Calculated properties

AlMoZn<sub>2</sub> [P4/mmm] by r2SCAN -> plasma energy ħω_p 4.57 eV, root-mean-square Fermi velocity 4.81 ×10⁵ m/s, figure of merit ρ<sub>0λ</sub> 12.9 ×10⁻¹⁶ Ω m², ω<sub>p</sub>,min 4.27 eV, maximum plasma frequency 4.72 eV, resistivity × MFP along the best axis 12.5 ×10⁻¹⁶ Ω m²
alpha-N<sub>4</sub>Si<sub>3</sub> [P31c], Rh<sub>Si</sub>, 6c site (0.08, 0.51, 0) by DD-RSH-CAM -> photoluminescence linewidth at 300 K for recombination of a conduction-band electron with the defect in charge state 0 0.71 eV